Calculated properties

SevenNet-l3i5 (machine-learned potential) gives ordered Hg₀.₂₅Mg₀.₇₅S₀.₇₅Te₀.₂₅ (No. 160) a unit cell volume (hexagonal axes, 24 atoms) of 634.3 Å³ and a volume per atom of 26.43 Å³.
r²SCAN gives Sc₅CoPd₂ (No. 55) a unit cell volume (Z = 2) of 301.0 Å³.
r²SCAN predicts that ScAuZnGa (No. 216) has a unit cell volume (Z = 4) of 272.0 Å³.
PBEsol gives NbMoB (No. 63) a unit cell volume of 151.1 Å³ and a number of formula units Z of 4.